Formula	Symmetry	Method	Result
La2PdS5	P-1	r²SCAN+rVV10	conventional cell volume 372.6 Å³; number of atoms in the cell 16
C2S4O6F4	#14	r²SCAN+rVV10	volume of the unit cell 444.2 Å³; number of atoms in the cell 32; volume per atom 13.88 Å³
InSnO3	P-31m	SevenNet-l3i5 (machine-learned potential)	unit cell volume (10 atoms) 178.3 Å³
YRhGa4	#51	r2SCAN	unit cell volume 212.3 Å³; number of formula units Z 2
ScCr2SbO8	#8	r²SCAN+U	volume of the unit cell 276.7 Å³; number of atoms in the cell 24
HfZr2AuN	#123	PBEsol	unit cell volume (5 atoms) 84.84 Å³; volume per atom 16.97 Å³
TaNb3V2Se16S2	#6	r²SCAN+rVV10	cell volume V 505.0 Å³; number of formula units Z 1
Ge2N2O	#44	PBE	unit cell volume 142.7 Å³; number of formula units Z 2
Ga2SeS	#156	SevenNet-l3i5+D3(BJ) (machine-learned potential)	unit-cell volume 368.0 Å³; number of formula units Z 4
La2ZnPdO6	R-3	r²SCAN+rVV10	cell volume V (hexagonal axes) 366.9 Å³; number of formula units Z 3
C15 ZrFe2	#227	PBEsol	unit-cell volume 333.5 Å³; number of formula units Z 8
YIrZn	Cmcm	r2SCAN	conventional cell volume (Z = 4) 226.2 Å³